Computed values

We ran r2SCAN+rVV10 on Ga3Mo2S7 in P-6 and found that its net magnetic moment is 0.00 μB/formula unit.